r²SCAN+rVV10 run on TiGeTe₆ [C2/m], at a temperature of 600 K finished: Λ_median of heat-carrying phonons = 12 nm, median group velocity of heat-carrying phonons = 1.4 km s⁻¹, median relaxation time τ of the heat carriers = 7.1 ps
r²SCAN+U run on Y₂FeAlO₆ [P2₁/c], at a temperature of 600 K finished: Λ_median of heat-carrying phonons = 25 nm, median group velocity of heat-carrying phonons = 4.0 km s⁻¹, median relaxation time τ of the heat carriers = 5.0 ps
r²SCAN run on rock-salt TbS, at a temperature of 300 K finished: Λ_median of heat-carrying phonons = 520 nm, median group velocity of heat-carrying phonons = 2.9 km s⁻¹, median relaxation time τ of the heat carriers = 170 ps
r²SCAN+rVV10 run on MnOSe [Pnma], at a temperature of 300 K finished: Λ_median of heat-carrying phonons = 120 nm, median group velocity of heat-carrying phonons = 3.1 km s⁻¹, median relaxation time τ of the heat carriers = 31 ps
r²SCAN run on Ca₂ScOsO₆ [P2₁/c], at a temperature of 600 K finished: Λ_median of heat-carrying phonons = 18 nm, median group velocity of heat-carrying phonons = 3.5 km s⁻¹, median relaxation time τ of the heat carriers = 4.6 ps
r²SCAN run on PtIn₈O₈ [Fm-3m], at a temperature of 300 K finished: Λ_median of heat-carrying phonons = 130 nm, median group velocity of heat-carrying phonons = 2.8 km s⁻¹, median relaxation time τ of the heat carriers = 44 ps
r²SCAN run on LiBa₂B₅O₁₀ [P2₁/m], at a temperature of 600 K finished: Λ_median of heat-carrying phonons = 3.4 nm, median group velocity of heat-carrying phonons = 2.2 km s⁻¹, median relaxation time τ of the heat carriers = 2.0 ps
r²SCAN run on La₃BeCrS₇ [P6₃], at a temperature of 300 K finished: Λ_median of heat-carrying phonons = 55 nm, median group velocity of heat-carrying phonons = 2.4 km s⁻¹, median relaxation time τ of the heat carriers = 18 ps
r²SCAN run on wolframite-type GaNbO₄, at a temperature of 600 K finished: Λ_median of heat-carrying phonons = 8.6 nm, median group velocity of heat-carrying phonons = 3.4 km s⁻¹, median relaxation time τ of the heat carriers = 2.3 ps
r²SCAN+rVV10 run on Ba₃Sc₂S₆ [I4/mmm], at a temperature of 300 K finished: Λ_median of heat-carrying phonons = 6.0 nm, median group velocity of heat-carrying phonons = 2.5 km s⁻¹, median relaxation time τ of the heat carriers = 1.9 ps
r²SCAN run on SrCaTi2Ge2O10 [P21], at 600 K finished: Λ_median of heat-carrying phonons = 5.3 nm, median group velocity of heat-carrying phonons = 3.1 km s⁻¹, median relaxation time τ of the heat carriers = 1.7 ps
r²SCAN+rVV10 run on MgGa2Se4 [I-4], at 300 K finished: Λ_median of heat-carrying phonons = 79 nm, median group velocity of heat-carrying phonons = 2.1 km s⁻¹, median relaxation time τ of the heat carriers = 35 ps